First-principles data

We ran r2SCANh on SrThN2 (space group R-3m) and found that its cell volume per atom is 18.2 Å^3/atom.
We ran DFT (r2SCAN) on Fe<sub>3</sub>Co<sub>3</sub>Ga<sub>2</sub> (space group Pmmm) and found that its cell volume per atom is 11.7 Å^3/atom.
When Ag1 Bi1 Ca1 F6 (space group P42nm) is calculated with DFT (r2SCAN), the cell volume per atom is 17.3 Å^3/atom.
We ran DFT (r2SCAN) on Ti<sub>2</sub>PbB (space group Cmcm) and found that its cell volume per atom is 17.0 Å^3/atom.